Compound & Symmetry & Functional & Result \\
\hline
Mn$_2$Fe & Cmcm, #63 & r2SCAN & mean spins with what they induce (Fe) 2.77 μB \\
Ba3LaFe2O9 & P-3m1 & r2SCAN & mean spins with what they induce (Fe) 3.49 μB \\
Eu$_2$ZnCoO$_2$S$_2$ & P3m1, #156 & r²SCAN+U & mean spins with what they induce (Co) 2.8 μB \\
HfVInC & P63mc & r2SCAN & mean spins with what they induce (V) 0.73 μB \\
MnF$_4$ & Cmce, #64 & r²SCAN+U+rVV10 & mean spins with what they induce (Mn) 3 μB \\
Mg3GeN & Pm-3m & r2SCAN & mean spins with what they induce (Ge) 0.30 μB \\
CoInTiS3 & P21/m & r2SCAN & mean spins with what they induce (Co) 1.7 μB \\
Ti$_6$NbIn & Pm-3, #200 & r2SCAN & mean spins with what they induce (Ti) 0.73 μB \\